Calculated properties

Calculations on Rb$_2$PaI$_6$ (Fm$\bar{3}$m) with r²SCAN+rVV10 shifted to the HSE06 gap yield an onset of direct absorption at 10 per μm of 5.17 eV, a direct absorption at 589 nm of 0.00 per μm and an efficiency of an ideal solar cell 0.5 μm thick by direct absorption of 0.1 %. Calculations on SrGeF6 (Fm-3m) with r²SCAN shifted to the HSE06 gap yield an onset of direct absorption at 10 per μm of 9.76 eV, a direct absorption at 589 nm of 0.00 per μm and an efficiency of an ideal solar cell 0.5 μm thick by direct absorption of 0.0 %. Calculations on sillenite Bi$_{12}$GeO$_{20}$ with r²SCAN shifted to the HSE06 gap + spin-orbit coupling yield an onset of direct absorption at 10 per μm of 3.80 eV, a direct absorption at 589 nm of 0.00 per μm and an efficiency of an ideal solar cell 0.5 μm thick by direct absorption of 1.0 %. Calculations on FrAt$_2$ (C2/m) with r²SCAN+rVV10 shifted to the HSE06 gap yield an onset of direct absorption at 10 per μm of 1.44 eV and an efficiency of an ideal solar cell 0.5 μm thick by direct absorption of 30.7 %. With r²SCAN+U shifted to the HSE06 gap, we obtain for Rb$_2$MnF$_6$ (dirubidium hexafluoromanganate) (Fm$\bar{3}$m) an onset of direct absorption at 10 per μm of 6.62 eV, a direct absorption at 589 nm of 0.00 per μm and an efficiency of an ideal solar cell 0.5 μm thick by direct absorption of 0.0 %. With r²SCAN+rVV10 shifted to the HSE06 gap, we obtain for Cs2RbIrBr6 (Fm-3m) an onset of direct absorption at 10 per μm of 4.88 eV, a direct absorption at 589 nm of 0.00 per μm and an efficiency of an ideal solar cell 0.5 μm thick by direct absorption of 0.7 %. With r²SCAN+U+rVV10 shifted to the HSE06 gap, we obtain for Fr2AgMoCl6 (Fm-3m) an onset of direct absorption at 10 per μm of 3.71 eV, a direct absorption at 589 nm of 0.00 per μm and an efficiency of an ideal solar cell 0.5 μm thick by direct absorption of 1.1 %. Calculations on NaSbO$_3$ (sodium metaantimonate) (Fd$\bar{3}$m) with r²SCAN shifted to the HSE06 gap yield an onset of direct absorption at 10 per μm of 5.10 eV, a direct absorption at 589 nm of 0.00 per μm and an efficiency of an ideal solar cell 0.5 μm thick by direct absorption of 0.0 %. Calculations on Cs$_2$KEuF$_6$ (Fm$\bar{3}$m) with r²SCAN shifted to the HSE06 gap yield an onset of direct absorption at 10 per μm of 8.40 eV, a direct absorption at 589 nm of 0.00 per μm and an efficiency of an ideal solar cell 0.5 μm thick by direct absorption of 0.0 %.